DFT results

According to r2SCAN+rVV10, Pd(111) on TiO2-ended SrTiO3(001) (cubic perovskite structure) (remark: this method failed a lab check: a work of adhesion's change between two substrates) has a separation work of 1.35 J/m², an effective work of adhesion min(W<sub>sep</sub>, 2γ_metal) of 1.35 J/m² and an angle of contact of 107 deg.
At the r2SCAN+rVV10 level, Si (100)/BaWO<sub>4</sub> (001) shows an ideal work of separation (W<sub>sep</sub>) of 0.93 J/m², a shortest distance across the interface of 1.77 Å and an interface dipole of 1.47 eV.
At the r2SCAN+rVV10 level, the SiC (110) (zinc blende structure)–Co (0001) interface (remark: this method failed its lab check) shows a separation work of 3.57 J/m², an effective work of adhesion min(W<sub>sep</sub>, 2γ_metal) of 3.57 J/m² and an angle of contact of 66 deg. Measurements on Co on SiC find a work of adhesion of 1.696 J/m² (ceramic, 1803 K, liquid metal, hot-pressed SiC).
According to r2SCAN+rVV10, TaS<sub>2</sub> (0001)/MoSi<sub>2</sub> (110) has an ideal work of separation (W<sub>sep</sub>) of 1.37 J/m², a shortest distance across the interface of 2.33 Å and a work function difference (film minus the substrate) of 2.01 eV.
At the r2SCAN+rVV10 level, LiAlGe (100)/BiOF (001) shows an ideal work of separation (W<sub>sep</sub>) of 0.90 J/m² and a shortest distance across the interface of 1.83 Å.
At the r2SCAN+rVV10 level, CuBr (110)/YScO<sub>3</sub> (001) shows an ideal work of separation (W<sub>sep</sub>) of 1.23 J/m², a shortest distance across the interface of 1.87 Å and an interface dipole of 0.772 eV.
At the r2SCAN+rVV10 level, Ca<sub>3</sub>SnO (110)/cubic LaAlO<sub>3</sub> (110) shows an ideal work of separation (W<sub>sep</sub>) of 0.841 J/m², a shortest distance across the interface of 2.27 Å and an interface dipole of -0.619 eV.
According to r2SCAN+rVV10, TaN (10-11) [P-62m]/Ca<sub>3</sub>VN<sub>3</sub> (100), lattice match 2 (remark: this method failed a lab check: work of separation) has an ideal work of separation (W<sub>sep</sub>) of 1.73 J/m².
According to r2SCAN+rVV10, P63/mmc Hf3Al3C5(0001) on Pnma TiSi(110) has an ideal work of separation (W<sub>sep</sub>) of 2.39 J/m², a shortest distance across the interface of 2.28 Å and a work function difference (film minus the substrate) of -1.33 eV.
At the r2SCAN+rVV10 level, Fm-3m Pt(111) on P-3m1 HfS2(0001) (remark: this method failed a lab check: work of separation) shows an ideal work of separation (W<sub>sep</sub>) of 0.935 J/m².
At the r2SCAN+rVV10 level, CuMnAs (001)/Nb<sub>3</sub>Au (100) shows an ideal work of separation (W<sub>sep</sub>) of 4.05 J/m², a shortest distance across the interface of 2.53 Å and a work function difference (film minus the substrate) of 0.39 eV.
At the r2SCAN+rVV10 level, NaI (100)/AlAs (100) shows an ideal work of separation (W<sub>sep</sub>) of 0.315 J/m², a shortest distance across the interface of 2.69 Å and an interface dipole of -0.475 eV.
According to r2SCAN+rVV10, I-42d ZnSnAs2(101) on P63/mmc WSe2(0001) has an ideal work of separation (W<sub>sep</sub>) of 0.206 J/m², a shortest distance across the interface of 3.15 Å and an interface dipole of 0.0916 eV.
At the r2SCAN+rVV10 level, K<sub>2</sub>Se (110)/Ga<sub>2</sub>AsP (112) [zincblende (110)] shows an ideal work of separation (W<sub>sep</sub>) of 0.662 J/m², a shortest distance across the interface of 2.47 Å and an interface dipole of -2.48 eV.
According to r2SCAN+rVV10, the Mo<sub>2</sub>N (100) (anti-anatase structure)–In (101) interface has a separation work of 2.14 J/m², an effective work of adhesion min(W<sub>sep</sub>, 2γ_metal) of 1.03 J/m², an angle of contact of 0 deg and an interfacial distance of 2.37 Å.
At the r2SCAN+rVV10 level, AlP (110)/GdTaO<sub>4</sub> (010), lattice match 2 shows an ideal work of separation (W<sub>sep</sub>) of 0.881 J/m², a shortest distance across the interface of 1.85 Å and an interface dipole of 1.42 eV.